Simulation summary

TM run on LiLa2TaO6 [P21/c] finished: average volume per atom = 13 Å³/atom
r2SCAN run on perovskite CaRuO3 finished: volume-normalized absorption cross section of a small nanosphere in water (400–700 nm) = 7.9 μm²/μm³, volume-normalized absorption cross section of a small nanosphere in water (700–1350 nm) = 17 μm²/μm³
r2SCAN run on magnesium tantalum sulfide MgTa2S4 [Imm2, orthorhombic], 300 K finished: median group velocity of heat-carrying phonons along the direction of lowest thermal conductivity = 3.3 km/s, κ-weighted median phonon lifetime for transport along the least conductive direction = 31 ps
r2SCAN run on VMnAl2 intermetallic [F-43m, cubic], uniaxially strained by -2% along [110] finished: strain-induced change in total energy = 3.002 meV per atom, uniaxial stress (+ tensile, − compressive) = -3.731 GPa